Calculated properties

At the r²SCAN level, CuGa<sub>2</sub>Sc [Pnma] shows a NN Cu–Ga separation of 2.46 angstrom and a NN Sc–Ga separation of 2.84 angstrom. According to r²SCAN, ScMg2Al [Pmmm] has a calculated E<sub>g</sub> of 0.0 eV. At the r²SCAN level, Co5CuAl6 [Cmmm] shows a (ρλ)_max (worst transport axis) of 29.3 ×10⁻¹⁶ Ω m² and a current spin polarization of 13 %. According to GGA-PBEsol, K4SiGeP4 [I222] has a calculated E<sub>g</sub> of 1.0 eV.